Calculated properties

We ran r²SCAN on CeMgAg (P-62m) and found that its Ce 5d PDOS per atom integrated over occupied states is 2.4, its mean energy of the filled cerium 5d states measured from the Fermi level is -1.55 eV, its Ce 4f PDOS per atom integrated over occupied states is 1.2, its mean energy of the filled cerium 4f states measured from the Fermi level is -0.43 eV, its Ag 4d PDOS per atom integrated over occupied states is 9.8 and its mean energy of the filled silver 4d states measured from the Fermi level is -5.32 eV.